First-principles data

At the r²SCAN level, Mg2MnVN4 (Pmn2_1) shows a principal EFG component Vzz at the Mg site of 0.99 ×10²¹ V/m², a Mg quadrupolar asymmetry parameter ηQ of 0.69, a size of the Mg NMR quadrupolar coupling CQ of 4.74 MHz, a highest Mg NQR frequency of 1.32 MHz, a principal EFG component Vzz at the Mn site of 4.86 ×10²¹ V/m² and a Mn quadrupolar asymmetry parameter ηQ of 0.65.